Simulation summary

As2 Ga2 O7 Sr1 (space group R32), fluorine atom occupying an oxygen lattice site (FO), 3b (0 0 0.5), allowed μi giving the lowest defect E_form
functional: r²SCAN with HSE06 band edges
remark: The perfect crystal gains by a distortion that a defect or a carrier set off in another calculation, so it is probably unstable at 0 K, and these numbers are for the undistorted form
defect formation energy E^f for a mid-gap Fermi level: 1.65 eV